YZrGe4 (yttrium zirconium germanide) (#38); r2SCAN meta-GGA; energy above hull: 6 meV/atom; cohesive energy: 4.87 eV/atom; states at Fermi level: 0.26 per eV per atom; unenhanced Sommerfeld coefficient: 3.66 mJ/(mol K²); density: 6.59 g/cm³
Eu3Ni13B2 (europium nickel boride) (#191); r2SCAN meta-GGA; energy above hull: 3 meV/atom; cohesive energy: 4.65 eV/atom; states at Fermi level: 1.09 per eV per atom; unenhanced Sommerfeld coefficient: 46.4 mJ/(mol K²); density: 8.85 g/cm³
Cu-Ga compound Cu13Ga2 (#2); r2SCAN meta-GGA; energy above hull: 13 meV/atom; cohesive energy: 3.80 eV/atom; states at Fermi level: 0.29 per eV per atom; unenhanced Sommerfeld coefficient: 10.1 mJ/(mol K²); density: 9.03 g/cm³
Sr-Pd-Pt compound Sr2PdPt3 (#166); r2SCAN meta-GGA; energy above hull: 0.0 meV/atom; cohesive energy: 5.00 eV/atom; states at Fermi level: 0.61 per eV per atom; unenhanced Sommerfeld coefficient: 8.64 mJ/(mol K²); density: 12 g/cm³; formation energy with spin-orbit coupling: -0.853 eV/atom
TiWP2 (titanium tungsten phosphide) (#44); r2SCAN meta-GGA; energy above hull: 0.0 meV/atom; cohesive energy: 5.74 eV/atom; states at Fermi level: 0.08 per eV per atom; unenhanced Sommerfeld coefficient: 0.80 mJ/(mol K²); density: 8.29 g/cm³; formation energy with spin-orbit coupling: -0.865 eV/atom
Ta3W3B4 (tantalum tungsten boride) (#38); r2SCAN meta-GGA; energy above hull: 5 meV/atom; cohesive energy: 7.88 eV/atom; states at Fermi level: 0.31 per eV per atom; unenhanced Sommerfeld coefficient: 7.4 mJ/(mol K²); density: 15.77 g/cm³; formation energy with spin-orbit coupling: -0.622 eV/atom
Ni2 O5 P1 (#62); r2SCAN+U; energy above hull: 47 meV/atom; states at Fermi level: 0.19 per eV per atom; unenhanced Sommerfeld coefficient: 3.60 mJ/(mol K²); density: 4.59 g/cm³
Sr-Ni-Pt-Sn compound Sr2Ni3PtSn4 (#115); r2SCAN meta-GGA; energy above hull: 42 meV/atom; cohesive energy: 4.13 eV/atom; states at Fermi level: 0.52 per eV per atom; unenhanced Sommerfeld coefficient: 12.1 mJ/(mol K²); density: 7.96 g/cm³; formation energy with spin-orbit coupling: -0.497 eV/atom
LaCoSb (lanthanum cobalt antimonide) (#63); r2SCAN meta-GGA; energy above hull: 362 meV/atom; cohesive energy: 4.40 eV/atom; states at Fermi level: 0.71 per eV per atom; unenhanced Sommerfeld coefficient: 5.01 mJ/(mol K²); density: 7.20 g/cm³; formation energy with spin-orbit coupling: -0.662 eV/atom
CaHfRh4Si4 (calcium hafnium rhodium silicide) (#123); r2SCAN meta-GGA; energy above hull: 25 meV/atom; cohesive energy: 5.89 eV/atom; states at Fermi level: 0.21 per eV per atom; unenhanced Sommerfeld coefficient: 4.8 mJ/(mol K²); density: 7.83 g/cm³; formation energy with spin-orbit coupling: -1.000 eV/atom
Sr2CaNi7B2 (R-3m); r2SCAN meta-GGA; energy above hull: 22 meV/atom; cohesive energy: 4.44 eV/atom; states at Fermi level: 0.20 per eV per atom; unenhanced Sommerfeld coefficient: 5.6 mJ/(mol K²); density: 6.41 g/cm³
La-Pd-Ga compound La2Pd5Ga4 (#69); r2SCAN meta-GGA; energy above hull: 51 meV/atom; cohesive energy: 4.42 eV/atom; states at Fermi level: 0.59 per eV per atom; unenhanced Sommerfeld coefficient: 15.2 mJ/(mol K²); density: 8.47 g/cm³
Rh-Pd-Zn compound RhPd2Zn3 (#123); r2SCAN meta-GGA; energy above hull: 1 meV/atom; cohesive energy: 3.59 eV/atom; states at Fermi level: 0.21 per eV per atom; unenhanced Sommerfeld coefficient: 3.00 mJ/(mol K²); density: 10.36 g/cm³
Cu2 O24 P6 Ti3 V1 (#1); r2SCAN+U; energy above hull: 11 meV/atom; states at Fermi level: 0.23 per eV per atom; unenhanced Sommerfeld coefficient: 19.4 mJ/(mol K²); density: 3.33 g/cm³
RhIrGe2 (rhodium iridium germanide) (#31); r2SCAN meta-GGA; energy above hull: 0.0 meV/atom; cohesive energy: 5.54 eV/atom; states at Fermi level: 0.48 per eV per atom; unenhanced Sommerfeld coefficient: 4.52 mJ/(mol K²); density: 11.89 g/cm³; formation energy with spin-orbit coupling: -0.443 eV/atom
V3WRu2 (P4/mmm); r2SCAN meta-GGA; energy above hull: 29 meV/atom; cohesive energy: 6.03 eV/atom; states at Fermi level: 0.73 per eV per atom; unenhanced Sommerfeld coefficient: 10.26 mJ/(mol K²); density: 10.86 g/cm³; formation energy with spin-orbit coupling: -0.266 eV/atom
Mg-Au-Sn compound MgAu2Sn (#63); r2SCAN meta-GGA; energy above hull: 66 meV/atom; cohesive energy: 3.28 eV/atom; states at Fermi level: 0.32 per eV per atom; unenhanced Sommerfeld coefficient: 3.04 mJ/(mol K²); density: 11.29 g/cm³; formation energy with spin-orbit coupling: -0.328 eV/atom
Ta-Nb-Co compound Ta4Nb3Co6 (#166); r2SCAN meta-GGA; energy above hull: 63 meV/atom; cohesive energy: 6.22 eV/atom; states at Fermi level: 0.92 per eV per atom; unenhanced Sommerfeld coefficient: 28.2 mJ/(mol K²); density: 12.16 g/cm³; formation energy with spin-orbit coupling: -0.109 eV/atom
Ge3 P1 V12 (#47); r2SCAN meta-GGA; energy above hull: 8 meV/atom; cohesive energy: 4.91 eV/atom; states at Fermi level: 1.23 per eV per atom; unenhanced Sommerfeld coefficient: 46.6 mJ/(mol K²); density: 6.87 g/cm³
Sr-Ni-Pd-Sn compound Sr2Ni3PdSn4 (#115); r2SCAN meta-GGA; energy above hull: 26 meV/atom; cohesive energy: 3.95 eV/atom; states at Fermi level: 0.55 per eV per atom; unenhanced Sommerfeld coefficient: 12.9 mJ/(mol K²); density: 7.26 g/cm³; formation energy with spin-orbit coupling: -0.482 eV/atom
Y-Mg-Rh-Cu compound Y4MgRh2Cu (#123); r2SCAN meta-GGA; energy above hull: 88 meV/atom; cohesive energy: 4.60 eV/atom; states at Fermi level: 0.59 per eV per atom; unenhanced Sommerfeld coefficient: 11.20 mJ/(mol K²); density: 6.27 g/cm³
Sc4RhAl3 (P4/mmm); r2SCAN meta-GGA; energy above hull: 28 meV/atom; cohesive energy: 4.66 eV/atom; states at Fermi level: 0.43 per eV per atom; unenhanced Sommerfeld coefficient: 8.08 mJ/(mol K²); density: 4.07 g/cm³
Ca-Mg-Ag compound Ca3Mg2Ag3 (#193); r2SCAN meta-GGA; energy above hull: 27 meV/atom; cohesive energy: 2.54 eV/atom; states at Fermi level: 0.57 per eV per atom; unenhanced Sommerfeld coefficient: 10.64 mJ/(mol K²); density: 4.08 g/cm³
La-Y-Sc compound LaYSc (#129); r2SCAN meta-GGA; energy above hull: 53 meV/atom; cohesive energy: 3.97 eV/atom; states at Fermi level: 1.35 per eV per atom; unenhanced Sommerfeld coefficient: 9.54 mJ/(mol K²); density: 4.67 g/cm³
LaPd2Sb (lanthanum palladium antimonide) (#166); r2SCAN meta-GGA; energy above hull: 106 meV/atom; cohesive energy: 4.59 eV/atom; states at Fermi level: 0.35 per eV per atom; unenhanced Sommerfeld coefficient: 3.28 mJ/(mol K²); density: 8.77 g/cm³; formation energy with spin-orbit coupling: -0.917 eV/atom
Sc-Hf-Ir compound Sc4HfIr5 (#123); r2SCAN meta-GGA; energy above hull: 14 meV/atom; cohesive energy: 6.90 eV/atom; states at Fermi level: 0.27 per eV per atom; unenhanced Sommerfeld coefficient: 6.4 mJ/(mol K²); density: 13.05 g/cm³; formation energy with spin-orbit coupling: -1.079 eV/atom
YIr6B5 (yttrium iridium boride) (#12); r2SCAN meta-GGA; energy above hull: 27 meV/atom; cohesive energy: 7.00 eV/atom; states at Fermi level: 0.23 per eV per atom; unenhanced Sommerfeld coefficient: 6.6 mJ/(mol K²); density: 14.03 g/cm³; formation energy with spin-orbit coupling: -0.490 eV/atom
Cu5Ge2 (copper germanide) (#166); r2SCAN meta-GGA; energy above hull: 82 meV/atom; cohesive energy: 3.81 eV/atom; states at Fermi level: 0.31 per eV per atom; unenhanced Sommerfeld coefficient: 5.04 mJ/(mol K²); density: 8.14 g/cm³
hcp Tc; r2SCAN meta-GGA; energy above hull: 0.0 meV/atom; cohesive energy: 6.26 eV/atom; states at Fermi level: 0.90 per eV per atom; unenhanced Sommerfeld coefficient: 2.12 mJ/(mol K²); density: 11.45 g/cm³; vs observed: cohesive energy 649 kJ/mol (298 K, enthalpy of atomisation), Sommerfeld coefficient 4.84 mJ/(mol K²), density 11.5 g/cm³ (at STP)
Cr5As (chromium arsenide) (#12); r2SCAN meta-GGA; energy above hull: 170 meV/atom; cohesive energy: 3.35 eV/atom; states at Fermi level: 0.32 per eV per atom; unenhanced Sommerfeld coefficient: 4.50 mJ/(mol K²); density: 6.57 g/cm³
Mg5Sn2Si2 (magnesium tin silicide) (#64); r2SCAN meta-GGA; energy above hull: 102 meV/atom; cohesive energy: 2.82 eV/atom; states at Fermi level: 0.16 per eV per atom; unenhanced Sommerfeld coefficient: 3.42 mJ/(mol K²); density: 3.61 g/cm³; formation energy with spin-orbit coupling: -0.106 eV/atom
Sr3Ir2Sb3 (strontium iridium antimonide) (#63); r2SCAN+rVV10; energy above hull: 87 meV/atom; cohesive energy: 4.48 eV/atom; states at Fermi level: 0.54 per eV per atom; unenhanced Sommerfeld coefficient: 10.24 mJ/(mol K²); density: 8.00 g/cm³; formation energy with spin-orbit coupling: -0.799 eV/atom